First-principles data

Crystal & Symmetry & Theory & Remark & Result \\
\hline
ReFeS4 & P2/m & PET-OMat-S (machine-learned potential) & - & unit cell volume (Z = 1) 90.25 Å³ \\
In3Ni6LiSb3 & P-6m2 & SevenNet-0 (machine-learned potential) & - & cell volume 216.0 Å³; number of atoms in the cell 13; volume per atom 16.61 Å³ \\
InRh2Mg & Fm-3m & AM05 & - & volume of the unit cell 250.0 Å³; number of atoms in the cell 16; volume per atom 15.63 Å³ \\
Al3CoRu2 & P4/mmm & AM05 & - & unit cell volume 75.89 Å³; number of atoms in the cell 6; volume per atom 12.65 Å³ \\
Mg2NaCsAs2 & P4mm & OFR2 & - & conventional cell volume 167.5 Å³; number of atoms in the cell 6; volume per atom 27.92 Å³ \\
Zr6GaSb2 & P-62m & DFT-HSE06 & - & volume of the conventional unit cell 196.2 Å³; number of formula units Z 1 \\
VRuO4 & Cmmm & DFT (LDA) & - & conventional cell volume (Z = 2) 116.1 Å³ \\
Cs2SiS3 & C2/m & DFT-PBEsol & - & unit-cell volume (24 atoms) 776.8 Å³; volume per atom 32.37 Å³ \\
WMo2 & P-3m1 & PET-MAD-S 1.6 (machine-learned potential) & - & cell volume V 47.68 Å³; number of atoms in the cell 3 \\
MnKCl3 & P4/mbm & PET-OMat-S (machine-learned potential) & not the ground state & unit-cell volume 254.2 Å³; number of formula units Z 2; volume per atom 25.42 Å³ \\
SrMn3HfN5 & Cmcm & DFT-HSE06 & - & cell volume (40 atoms) 516.4 Å³; volume per atom 12.91 Å³ \\
NbTaC2 & Cm & PET-MAD-S 1.6 (machine-learned potential) & - & unit cell volume 269.3 Å³; number of formula units Z 6; volume per atom 11.22 Å³ \\